DFT results

| crystal | space group | method | result | experiment |
|---|---|---|---|---|
| Pd2Pt7CuSb2 | Cmmm | DFT (r2SCAN) | hull distance 76 meV atom⁻¹; energy of cohesion 4.93 eV per atom; DOS at the Fermi level 0.65 per eV per atom; unrenormalized Sommerfeld coefficient γ0 18.4 mJ/(mol K²); mass per unit volume 16.07 g/cc; ΔHf (incl. SOC) -0.165 eV per atom | - |
| tetragonal TaRh5Ga4 | No. 123 | DFT (r2SCAN) | hull distance 16 meV atom⁻¹; energy of cohesion 5.36 eV per atom; DOS at the Fermi level 0.33 per eV per atom; unrenormalized Sommerfeld coefficient γ0 7.8 mJ/(mol K²); mass per unit volume 11.63 g/cc; ΔHf (incl. SOC) -0.705 eV per atom | - |
| Sc5PtAl4 | P4/mmm | DFT (r2SCAN) | hull distance 32 meV atom⁻¹; energy of cohesion 4.66 eV per atom; DOS at the Fermi level 0.38 per eV per atom; unrenormalized Sommerfeld coefficient γ0 8.9 mJ/(mol K²); mass per unit volume 4.65 g/cc; ΔHf (incl. SOC) -0.641 eV per atom | - |
| K4PdO4 | I4/m | DFT (r2SCAN) | hull distance 42 meV atom⁻¹; energy of cohesion 3.24 eV per atom; DOS at the Fermi level 0.52 per eV per atom; unrenormalized Sommerfeld coefficient γ0 10.98 mJ/(mol K²); mass per unit volume 3.34 g/cc | - |
| Cs5PdO2Se | P4/mmm | r2SCAN+rVV10 | hull distance 26 meV atom⁻¹; energy of cohesion 3.00 eV per atom; DOS at the Fermi level 0.41 per eV per atom; unrenormalized Sommerfeld coefficient γ0 8.64 mJ/(mol K²); mass per unit volume 4.53 g/cc | - |
| η-Fe5Si3 | - | DFT (r2SCAN) | hull distance 6 meV atom⁻¹; energy of cohesion 4.91 eV per atom; DOS at the Fermi level 0.56 per eV per atom; unrenormalized Sommerfeld coefficient γ0 10.48 mJ/(mol K²); mass per unit volume 6.61 g/cc | density = 6.46 g/cm³ (Mn5Si3 type) |
| trigonal Rb3Cu2PdF9 | No. 164 | DFT (r2SCAN) | hull distance 24 meV atom⁻¹; energy of cohesion 3.75 eV per atom; DOS at the Fermi level 0.18 per eV per atom; unrenormalized Sommerfeld coefficient γ0 6.5 mJ/(mol K²); mass per unit volume 5.15 g/cc | - |
| monoclinic Ca3Mg2Pd4 | No. 12 | DFT (r2SCAN) | hull distance 44 meV atom⁻¹; energy of cohesion 3.53 eV per atom; DOS at the Fermi level 0.42 per eV per atom; unrenormalized Sommerfeld coefficient γ0 8.91 mJ/(mol K²); mass per unit volume 4.95 g/cc | - |